DFT results

According to DFT-r2SCAN, Ag2PO4 in I4/mmm, No. 139 has a magnetic moment at the Ag site of 0.16 Bohr magnetons and a magnetic moment at the O site of 0.08 Bohr magnetons.

At the r2SCAN+rVV10 level, C30H28CuN8O6S2 in P-1, No. 2 shows a magnetic moment at the Cu site of 0.67 Bohr magnetons.

According to r2SCAN+U, MnIn(BF4)F2 in C2, No. 5 has a magnetic moment at the Mn site of 4.06 Bohr magnetons.

According to DFT-r2SCAN, Mn3CoNi12 in P4/mmm, No. 123 has a magnetic moment at the Co site of 2.16 Bohr magnetons.

At the DFT-r2SCAN level, Pu3As2O2 in C2/m shows a magnetic moment at the As site of -0.21 Bohr magnetons and a magnetic moment at the O site of -0.07 Bohr magnetons.

At the DFT-r2SCAN level, Fe2IrPd2Pt2 in C2/m shows a magnetic moment at the Fe site of 3.43 Bohr magnetons, a magnetic moment at the Ir site of 0.72 Bohr magnetons, a magnetic moment at the Pd site of 0.30 Bohr magnetons and a magnetic moment at the Pt site of 0.36 Bohr magnetons.

According to DFT-r2SCAN, ordered Hf0.5Ti0.5Mn2 in R3m, No. 160 has a magnetic moment at the Hf site of -0.37 Bohr magnetons and a magnetic moment at the Ti site of -1.01 Bohr magnetons.

At the r2SCAN+rVV10 level, Rb2NaCmBr6 in Fm-3m, No. 225 shows a Cm magnetic moment of 6.72 Bohr magnetons.

According to DFT-r2SCAN, NbMn2Ni9 in P4/mmm, No. 123 has a magnetic moment at the Nb site of -0.07 Bohr magnetons and a magnetic moment at the Mn site of 3.67 Bohr magnetons.

According to r2SCAN+rVV10, RbCdNpTe3 in P21/m, No. 11 has a magnetic moment at the Np site of 3.84 Bohr magnetons.

At the r2SCAN+rVV10 level, Tl3Cr2PuTe6 in C2/m, No. 12 shows a magnetic moment at the Cr site of 3.28 Bohr magnetons and a magnetic moment at the Pu site of 4.98 Bohr magnetons.

According to DFT-r2SCAN, V6Fe5Co in Immm, No. 71 has a magnetic moment at the Co site of -1.33 Bohr magnetons.

At the r2SCAN+U level, NaAgFeF6 in P42nm, No. 102 shows a magnetic moment at the Ag site of -0.56 Bohr magnetons and a magnetic moment at the Fe site of 4.02 Bohr magnetons.

At the DFT-r2SCAN level, NbCoIrAl in F-43m, No. 216 shows a magnetic moment at the Nb site of 0.13 Bohr magnetons, a magnetic moment at the Co site of 1.73 Bohr magnetons and a magnetic moment at the Ir site of 0.20 Bohr magnetons.

At the r2SCAN+U level, orthorhombic trilithium hexafluorovanadate shows a magnetic moment at the V site of 1.53 Bohr magnetons.

At the DFT-r2SCAN level, LaYTi in P4/nmm, No. 129 shows a magnetic moment at the La site of 0.06 Bohr magnetons, a magnetic moment at the Y site of -0.22 Bohr magnetons and a magnetic moment at the Ti site of 0.84 Bohr magnetons.